First-principles data

Compound; Functional; Remark; Result
LiF (100)/Bi2TeO6 (110) interface, lattice match 2; r²SCAN+rVV10; -; "work of separation (WoS) 0.451 J/m2; shortest film–substrate distance 1.99 angstrom; potential step due to the interface dipole -0.553 eV"
Ir (001) in contact with rock salt-type NaF (110); r²SCAN+rVV10; this method failed a lab check: a work of adhesion's change between two substrates; "interfacial cleavage energy 0.810 J/m2; min(W_sep, 2γ_metal) 0.813 J/m2; Young's contact angle 140 °"
ScNi2 (111)/Ag (111) interface; r²SCAN+rVV10; -; "work of separation (WoS) 2.93 J/m2; shortest film–substrate distance 2.64 angstrom; ΔΦ (ScNi2 relative to Ag) 0.204 eV"
SrNb2O6 (101)/InGaN2 (110) [wurtzite (10-10)] interface; r²SCAN+rVV10; -; "work of separation (WoS) 1.67 J/m2; shortest film–substrate distance 1.86 angstrom; potential step due to the interface dipole 0.01 eV"
ScS (100)/Ni2In3 (0001) interface; r²SCAN+rVV10; -; "work of separation (WoS) 1.14 J/m2; shortest film–substrate distance 2.89 angstrom; ΔΦ (ScS relative to Ni2In3) -1.59 eV"
Pbcn MgTe2O5(010) on I-42m Zr3GeO8(101); r²SCAN+rVV10; -; "work of separation (WoS) 1.71 J/m2; shortest film–substrate distance 1.95 angstrom; potential step due to the interface dipole 0.151 eV"
P63/mmc BN(0001) on P4mm PbTiO3(100); r²SCAN+rVV10; -; "work of separation (WoS) 0.47 J/m2; shortest film–substrate distance 2.79 angstrom; potential step due to the interface dipole -0.42 eV"
Pd (001) in contact with Zr-terminated orthorhombic perovskite-type CaZrO3 (010); r²SCAN+rVV10; this method failed a lab check: a work of adhesion's change between two substrates; "interfacial cleavage energy 1.54 J/m2; min(W_sep, 2γ_metal) 1.54 J/m2; Young's contact angle 105 °"